r²SCAN on a learned potential's paths run on CsCl-type MgSc, Mg_{i} migration, path: the easiest finished: migration barrier = 0.16 eV
RPA+ on r²SCAN's orbitals run on WS2, Co migration by the interstitial mechanism, bulk 2H, charge 0, unpaired electrons: 1 (remark: this method missed its lab check) finished: migration barrier (within the (0 0 1) plane) = 0.93 eV
HSE06 hybrid DFT run on GeO2 [P3_121, No. 152], Ag_{i} migration, α-quartz, charge state +1 finished: migration barrier (along [0 0 1]) = 0.15 eV
r2SCAN meta-GGA run on SiC, Ni_{i} migration, 3C, charge state 0 (remark: this method missed its lab check) finished: migration barrier (in all three dimensions) = 2.40 eV
RPA+ on HSE06's orbitals run on ZrO2, migration of the Y_{Zr}–V_{Zr} pair, monoclinic, charge state -5 (remark: The guest and the vacancy have formal charges of one sign, so they may repel, and be kept together only by the definition; this method missed its lab check) finished: migration barrier (along [0 0 1]) = 2.47 eV
HSE06 hybrid DFT run on Si, migration of the O_{Si}–V_{Si} pair, diamond-cubic, charge state -2 (remark: In HSE06 the form with 2 unpaired electrons is 0.09 eV lower, and its own barrier is 1.96 eV; this method missed its lab check) finished: migration barrier (in all three dimensions) = 1.71 eV
r2SCAN meta-GGA run on ZnS [F-43m, No. 216], B_{i} migration, zinc-blende, charge state +3 finished: migration barrier (in all three dimensions) = 1.17 eV
r2SCAN meta-GGA run on ZrSiO4, Ti_{i} migration, zircon-type, charge state +2, unpaired electrons: 2 (remark: this method missed its lab check) finished: migration barrier (along [0 0 1]) = 0.31 eV